Computed values

Compound, Symmetry, Method, Remark, Result
HoCuGe, P6₃/mmc, HSE06, -, "thermopower S (undoped, a direction, 300 K) -14 μV K⁻¹; thermopower S (undoped, a direction, 600 K) -26 μV K⁻¹; thermopower S (undoped, a direction, 900 K) -33 μV K⁻¹; intrinsic Scc(300 K) 1 μV K⁻¹; intrinsic Scc(600 K) -3 μV K⁻¹; intrinsic Scc(900 K) -16 μV K⁻¹"
CdO, R3m, r²SCAN + spin-orbit coupling, "The undoped crystal's own electrons and holes change the coefficient by 10 μV/K or more up to 10¹⁹ per cm³ at 300 K, up to 10²⁰ at 600 K and up to 10²⁰ at 900 K, and the second set's often at heavier doping and lower temperature too. Those values, of which some even have their sign reversed, hang on the gap, and on giving electrons and holes the same relaxation time. r2SCAN usually makes a gap too narrow. HSE06 gives these bands a gap of 1.05 eV", thermoelectric power of the undoped crystal at 300 K -159 μV K⁻¹; thermoelectric power of the undoped crystal at 600 K -111 μV K⁻¹; thermoelectric power of the undoped crystal at 900 K -97 μV K⁻¹